When Ca2SbBr in P4/mmm is calculated with SOGGA, the unit cell volume is 117.7 Å³ and the number of formula units Z is 1.

When ordered Mg0.5Cd0.5S in P4/mmm is calculated with GGA-PBE, the unit cell volume (4 atoms) is 77.68 Å³.

We ran r2SCAN meta-GGA on AgAsSe2 in P21/c and found that its unit cell volume (16 atoms) is 445.6 Å³.

We ran r2SCAN+SOC on In4NPAs2 in R3m and found that its unit cell volume (hexagonal axes) is 584.4 Å³ and its number of formula units Z is 3.

We ran r2SCAN meta-GGA on zirconium gallium silicide (ZrGaSi2) in Cmcm and found that its unit cell volume is 560.3 Å³ and its number of formula units Z is 8.

When lanthanum yttrium titanium oxide (LaYTi2O6) in Fm-3m is calculated with GGA-PBEsol, the unit cell volume is 465.9 Å³ and the number of atoms in the cell is 40.

When Ga4Se3S in Cm is calculated with r2SCAN+D3(BJ), the unit cell volume is 380.5 Å³ and the number of formula units Z is 2.

We ran MACE-MPA-0 (machine-learned potential) on TiRu3Nb2 intermetallic in P-3m1 and found that its unit cell volume is 93.44 Å³ and its number of atoms in the cell is 6.

We ran r2SCAN+rVV10 on AuCu3-type YIn3 and found that its unit cell volume is 96.56 Å³ and its number of formula units Z is 1.

We ran MACE-MPA-0 (machine-learned potential) on tin niobium germanide (SnNb3Ge4) in Pmm2 and found that its unit cell volume (8 atoms) is 164.9 Å³.

When Mg3PdNi8 intermetallic in P-4m2 is calculated with GGA-PBEsol, the unit cell volume (Z = 1) is 148.8 Å³ and the volume per atom is 12.40 Å³.

When La3Mo2N3O4 in I-4m2 is calculated with GGA-PBEsol, the unit cell volume is 319.4 Å³ and the number of atoms in the cell is 24.